Computed values

Within DFT-r2SCAN, AuSnNb$_{2}$S$_{4}$ (gold tin niobium sulfide) (space group P-3m1) is found to have an ε$_{2}$^inter(3 eV) of 11 and an ε$_{2}$^inter(5 eV) of 12.
The (001) facet of intermetallic DyCoIn$_{5}$ (space group P4/mmm) (2 In termination above Co) was studied in DFT-r2SCAN, where its electron work function equals 4.02 eV.